Compound	Space group	Case	Functional	Remark	Result
O3-NaCoO2	-	+1.6% uniaxial strain along [1-100]	PBEsol	-	strain energy 2.039 meV/atom; uniaxial stress (tension positive) 4.491 GPa
fluorite-type BaF2	-	+1.2% uniaxial strain along [001]	PBEsol	-	strain energy 0.537 meV/atom; uniaxial stress (tension positive) 0.798 GPa
infinite-layer CaCuO2	-	-1% biaxial strain in the (100) plane	PET-OMat-S (machine-learned potential)	-	strain energy 1.569 meV/atom; ⟨σ∥⟩ (tension positive) -2.182 GPa
rock-salt BaS	-	+0.75% biaxial strain in the (111) plane	PBE	-	strain energy 0.738 meV/atom; ⟨σ∥⟩ (tension positive) 0.521 GPa
NaNCO	R3m, No. 160	+2.4% biaxial strain in the (0001) plane, other dimensions held	LDA	-	strain energy 2.717 meV/atom; ⟨σ∥⟩ (tension positive) 1.319 GPa
zinc-blende InAs	F-43m	-1% uniaxial strain along [111]	PET-MAD-S 1.6+D3(BJ) (machine-learned potential)	-	strain energy 0.674 meV/atom; uniaxial stress (tension positive) -0.795 GPa
In2BAs3	P3m1	+1% uniaxial strain along [0001], other dimensions held	MACE-MPA-0 (machine-learned potential)	-	strain energy 0.879 meV/atom; uniaxial stress (tension positive) 1.126 GPa
GaBAs2	P-4m2, No. 115	+1.2% biaxial strain in the (001) plane	MACE-MPA-0 (machine-learned potential)	-	strain energy 1.874 meV/atom; ⟨σ∥⟩ (tension positive) 1.349 GPa
SnSi5	I-4m2, No. 119	+3% biaxial strain in the (001) plane, other dimensions held	LDA	-	strain energy 22.01 meV/atom; ⟨σ∥⟩ (tension positive) 5.082 GPa
wurtzite InN	P63mc, No. 186	-2.4% biaxial strain in the (0001) plane, other dimensions held	PBE	-	strain energy 17.77 meV/atom; ⟨σ∥⟩ (tension positive) -7.670 GPa
CoPtNi2Si4	Pm, No. 6	-1% biaxial strain in the (001) plane	GFN1-xTB (tight binding)	doubtful: it relaxed to a cell whose proportions differ from the given one's by over 8%	strain energy 1.505 meV/atom; ⟨σ∥⟩ (tension positive) -1.792 GPa
zinc-blende BP	F-43m, No. 216	+2% uniaxial strain along [111]	LDA	-	strain energy 5.745 meV/atom; uniaxial stress (tension positive) 8.102 GPa
Ti	P6/mmm	+2% biaxial strain in the (10-10) plane	MEAM (force field)	-	strain energy 6.712 meV/atom; ⟨σ∥⟩ (tension positive) 3.240 GPa
WS2	P63/mmc, No. 194	+3% biaxial strain in the (0001) plane	LDA	-	strain energy 28.17 meV/atom; ⟨σ∥⟩ (tension positive) 8.566 GPa
Zn2STe	P-4m2, No. 115	+3% biaxial strain in the (001) plane, other dimensions held	MACE-MPA-0 (machine-learned potential)	-	strain energy 13.93 meV/atom; ⟨σ∥⟩ (tension positive) 2.812 GPa
ZnO	F-43m	+1.5% biaxial strain in the (001) plane, other dimensions held	Tersoff (force field)	-	strain energy 5.025 meV/atom; ⟨σ∥⟩ (tension positive) 4.393 GPa